Task: estimate the r2SCAN+U result for Mn<sub>6</sub>Ag<sub>7</sub>PoF<sub>42</sub> [P-1].
Answer: net magnetic moment 0.00 μB/formula unit

Q: What does PBE give for Cu<sub>2</sub>IrOsTi<sub>2</sub> [P4mm]?
A: The total magnetic moment per formula unit is 0.00 μB.

Task: estimate the HSE06 result for Ga<sub>5</sub>O<sub>12</sub>B<sub>3</sub> [R-3c].
Answer: net moment 0.00 μB/formula unit

Task: estimate the r2SCAN+U result for LaFeB<sub>2</sub>O<sub>6</sub> [R-3].
Answer: total magnetic moment 0.00 μB per formula unit

Task: estimate the r2SCAN result for Pd<sub>5</sub>Mn<sub>3</sub> [Cmmm].
Answer: total magnetic moment 4.26 μB per formula unit

Q: What does PBE+U give for PbMnNaO<sub>4</sub> [Cmcm] (remark: another spin order may be lower)?
A: The total spin moment is 2.00 μB per formula unit.

Task: estimate the PBEsol result for Co<sub>3</sub>Mo<sub>2</sub>Si [P6<sub>3</sub>/mmc].
Answer: net moment per formula unit 0.00 μB

Q: What does r2SCAN give for Zn3Be10S13 [P63]?
A: The magnetic moment per formula unit is 0.00 μB.